- BaCu<sub>2</sub>(PO<sub>4</sub>)<sub>2</sub>·H<sub>2</sub>O (space group P2<sub>1</sub>2<sub>1</sub>2<sub>1</sub>, orthorhombic): HSE theoretical band-gap energy 4.0 eV